According to PET-MAD-S 1.6+D3(BJ) (machine-learned potential), PbLa2TiO6 (R-3) has a unit cell volume (hexagonal axes, Z = 3) of 441.8 Å³ and a volume per atom of 14.73 Å³. According to HSE06+D3, RhSbS3 (Pnma) has a cell volume of 369.2 Å³ and a number of atoms in the cell of 20. According to optB88-vdW, trigonal selenium (remark: doubtful: it relaxed to a cell whose proportions differ from the given one's by over 8%) has a volume of the conventional unit cell (3 atoms) of 80.59 Å³. At the r²SCAN+U level, Ba2NiPaO6 (Fm-3m) shows a volume of the conventional unit cell (40 atoms) of 580.4 Å³. At the PBEsol level, NaAg3HfS4 (P-43m) shows a volume of the unit cell of 218.3 Å³, a number of atoms in the cell of 9 and a volume per atom of 24.25 Å³. At the r²SCAN+rVV10 level, NdCdAsO (P4/nmm) shows a unit cell volume (Z = 2) of 158.6 Å³. According to PBEsol, Sn4STe3 (C2/m) has a conventional cell volume of 464.5 Å³, a number of formula units Z of 2 and a volume per atom of 29.03 Å³. According to r2SCAN, Mn2Pd3CuIn2 (R3m) has a unit-cell volume (hexagonal axes, Z = 3) of 381.8 Å³ and a volume per atom of 15.91 Å³. According to r2SCAN, LiTbMnN2 (P3m1) has a volume of the unit cell of 59.65 Å³ and a number of formula units Z of 1. At the rMS-RPBEl level, perovskite potassium tantalate shows a volume of the unit cell of 65.31 Å³ and a number of atoms in the cell of 5. According to HSE06+D3(BJ), In3Te4 (R-3m) has a unit cell volume (hexagonal axes, 21 atoms) of 609.6 Å³ and a volume per atom of 29.03 Å³. At the MACE-MPA-0 (machine-learned potential) level, NiCuIn (I4mm) shows a unit cell volume (6 atoms) of 86.89 Å³. At the LDA level, CsCl-type MnHg (Pm-3m) shows a volume of the unit cell (Z = 1) of 31.84 Å³. At the r2SCAN level, ε-tantalum nitride (P-62m) shows a volume of the unit cell of 68.14 Å³, a number of atoms in the cell of 6 and a volume per atom of 11.36 Å³. At the r2SCAN level, TiPd2Pt (Amm2) shows a unit-cell volume (Z = 4) of 237.8 Å³. According to MACE-MPA-0 (machine-learned potential), Sc2TaNbGe2 (P-4m2) has a unit cell volume (6 atoms) of 114.2 Å³. At the PET-MAD-S 1.6 (machine-learned potential) level, InGa3N3Sb (P3m1) shows a volume of the unit cell (Z = 1) of 133.0 Å³. At the LDA level, BaCd2O3 (Immm) shows a unit cell volume of 176.9 Å³ and a number of atoms in the cell of 12. According to PET-MAD-S 1.6 (machine-learned potential), rock-salt MgSe (Fm-3m) has a conventional cell volume (Z = 4) of 164.2 Å³. According to LDA, Sn2AsSe (R-3m) has a unit cell volume (hexagonal axes) of 288.2 Å³ and a number of formula units Z of 3. At the r2SCAN level, TaGeSi (Fdd2) shows a conventional cell volume (24 atoms) of 369.8 Å³. According to r²SCAN+D4, Si2ClF7 (R3m) has a cell volume (hexagonal axes, Z = 3) of 538.8 Å³. According to HSE06, ZrRu4Zn2Ge (P4/mmm) has a volume of the unit cell of 114.0 Å³, a number of formula units Z of 1 and a volume per atom of 14.25 Å³. According to r2SCAN, TiMoVN3 (Imm2) has a cell volume V of 113.6 Å³ and a number of formula units Z of 2. At the r2SCAN level, KCuS (Pnma) shows a unit cell volume of 352.8 Å³ and a number of atoms in the cell of 12. According to PBE, WMoGeSi3 (Amm2) has a cell volume of 169.0 Å³, a number of formula units Z of 2 and a volume per atom of 14.08 Å³. According to PET-OMat-S+D3(BJ) (machine-learned potential), silver aluminum sulfide (P3m1) has a unit cell volume (Z = 1) of 71.73 Å³. According to r2SCAN, La2Zn2O5 (Ima2) has a unit cell volume of 495.7 Å³ and a number of formula units Z of 4. According to PBE, MgHg2 (Pnma) has a unit-cell volume of 275.0 Å³ and a number of atoms in the cell of 12. At the PET-OMat-S (machine-learned potential) level, CsPN2 (Fd-3m) shows a unit cell volume (Z = 8) of 454.1 Å³. At the SevenNet-0 (machine-learned potential) level, aluminum nitride shows a unit cell volume of 42.48 Å³ and a number of formula units Z of 2. According to r2SCAN, Fe5Ir4 (I4/mmm) has a unit cell volume (18 atoms) of 237.4 Å³.